PtNiTe2 [R3m] | HSE06 hybrid DFT | calculated band-gap energy (incl. SOC) 0.00 eV